DFT results

Calculations on vanadium cobalt germanide (VCoGe) (#62) (-1% biaxial strain in the (100) plane) with DFT (r2SCAN) yield a longest Ge bond length in the first coordination shell of 2.591 Å and a strain component in the direction normal to (100) of 1.016 %.

With DFT (r2SCAN), we obtain for C54 titanium digermanide (#70) (+1.5% uniaxial strain along [010]) a longest Ge bond length in the first coordination shell of 2.956 Å and a mean transverse strain ε$_{trans}$ of -0.120 %.